When monoclinic NaLiAu₂Pb₂Te₄ (P2) is calculated with PET-OMat-S (machine-learned potential), the lowest optical-branch frequency at the BZ center (negative for an imaginary mode) is 24.73 cm^-1.

We ran WC on RuCu3 (Pm-3m) (remark: doubtful) and found that its average DOS within approximately ±0.2 eV of the Fermi level is 0.938 states/eV per atom and its avg. Fermi velocity v_F is 2.683 10⁵ m/s.

We ran r2SCAN on monoclinic Na₅InGe₂ (P2₁/m) and found that its hull distance is 0.0 meV/atom, its atomization energy per atom is 2.12 eV per atom and its density ρ is 2.80 g/cc.

We ran HSE06 on triclinic Na₃LiMo₂O₆ (P1̄) and found that its computed E_g (direct) is 1.95 eV.

When a Te(Al) center in monoclinic GaAlTe₃ (Cc) is calculated with r2SCAN+rVV10 with HSE06 band edges (remark: further charges may be stable), the unpaired electron number in the q = +1 state is 0.00, the unpaired electron number in the q = 0 state is 1, the unpaired electron number in the q = -1 state is 0.00 and the unpaired electron number in the q = -3 state is 0.00.

When orthorhombic CaAl (Pbcm) is calculated with r2SCAN, the V/N is 26 Å³ per atom.

When rhombohedral CaMgAsI (R3̄m) is calculated with r2SCAN+rVV10, the valence-band hole effective mass within the ab plane is 0.85 m0 and the m_h* (∥ c) is 16 m0.

When hole carriers in triclinic PdSb₂F₁₂ (palladium hexafluoroantimonate) (P1̄) is calculated with HSE06 + SOC (remark: The holes are so heavy that they may hop rather than move in bands, which the calculation assumes), the peak thermoelectric power factor per relaxation time at 300 K is 5.0 ×10¹⁰ W/(m K² s), the peak thermoelectric power factor per relaxation time at 600 K is 3.4 ×10¹⁰ W/(m K² s) and the peak thermoelectric power factor per relaxation time at 900 K is 2.4 ×10¹⁰ W/(m K² s).